[r2SCAN+rVV10 with HSE06 band edges] Pm-3m RbGeI3(110) on Pnma SrZrO3(001): VBO (RbGeI₃ relative to SrZrO₃) = 4.05 eV, CBO (RbGeI₃ relative to SrZrO₃) = -0.892 eV
[r2SCAN+rVV10 with HSE06 band edges] film of Sb₂S₃(100) on hexagonal GaN(11-20): VBO (Sb₂S₃ relative to GaN) = 1.11 eV, CBO (Sb₂S₃ relative to GaN) = -0.31 eV
[r2SCAN+rVV10 with HSE06 band edges] film of CaTiO₃(010) on K₃OI(100): VBO (CaTiO₃ relative to K₃OI) = -0.564 eV, CBO (CaTiO₃ relative to K₃OI) = 1.01 eV
[r2SCAN+rVV10 with HSE06 band edges] Pmc21 InGaN2(010) [wurtzite (10-10)] on Pnma SrGd2O4(101) (remark: 4f levels left out): VBO (InGaN₂ relative to SrGd₂O₄) = 2.04 eV, CBO (InGaN₂ relative to SrGd₂O₄) = -1.46 eV
[r2SCAN+rVV10 with HSE06 band edges] Fm-3m NaCl(100) on I-42m Cu2ZnGeSe4(001): VBO (NaCl relative to Cu₂ZnGeSe₄) = -3.16 eV, CBO (NaCl relative to Cu₂ZnGeSe₄) = 2.73 eV
[r2SCAN+rVV10] F-43m GaSb(100) on F-43m ZnTe(100), fit 2: VBO (GaSb relative to ZnTe) = 0.44 eV; vs measured: the interface of GaSb with ZnTe: valence band offset 0.34 eV (in size, crystalline ZnTe on GaSb(110), photoemission)
[r2SCAN+rVV10 with HSE06 band edges] R-3c Cr2O3(0001) on R-3c Ga2O3(0001): VBO (Cr₂O₃ relative to Ga₂O₃) = 1.42 eV, CBO (Cr₂O₃ relative to Ga₂O₃) = 1.33 eV
[r2SCAN+rVV10 with HSE06 band edges] film of InPO₄(011) on polar orthorhombic ZrO₂(100): VBO (InPO₄ relative to ZrO₂) = -0.32 eV, CBO (InPO₄ relative to ZrO₂) = -1.29 eV
[r2SCAN+rVV10 with HSE06 band edges] film of PbS(100) on KAuO₂(010): VBO (PbS relative to KAuO₂) = 0.527 eV, CBO (PbS relative to KAuO₂) = -1.93 eV
[r2SCAN+rVV10 with HSE06 band edges] film of Si₂CN₄(100) on GeAsSe(001): VBO (Si₂CN₄ relative to GeAsSe) = -1.42 eV, CBO (Si₂CN₄ relative to GeAsSe) = 2.07 eV
[r2SCAN+rVV10 with HSE06 band edges] film of GeSb₂Te₄(0001) on MgS(100): VBO (GeSb₂Te₄ relative to MgS) = 1.23 eV
[r2SCAN+rVV10 with HSE06 band edges] film of Bi₂S₃(100) on SnO₂(100): VBO (Bi₂S₃ relative to SnO₂) = 1.90 eV, CBO (Bi₂S₃ relative to SnO₂) = 0.670 eV
[r2SCAN+rVV10 with HSE06 band edges] film of BAs(110) on GaP(110): VBO (BAs relative to GaP) = 0.814 eV, CBO (BAs relative to GaP) = 0.355 eV
[r2SCAN+rVV10 with HSE06 band edges] film of MgS(100) on SnO₂(100), fit 2: VBO (MgS relative to SnO₂) = 1.72 eV, CBO (MgS relative to SnO₂) = 2.70 eV
[r2SCAN+rVV10 with HSE06 band edges] film of In₆WO₁₂(0001) on AlAsO₄(0001): VBO (In₆WO₁₂ relative to AlAsO₄) = 0.589 eV, CBO (In₆WO₁₂ relative to AlAsO₄) = -1.92 eV
[r2SCAN+rVV10 with HSE06 band edges] film of RbI(100) on Ca₄Bi₂O(001): VBO (RbI relative to Ca₄Bi₂O) = -3.03 eV, CBO (RbI relative to Ca₄Bi₂O) = 0.66 eV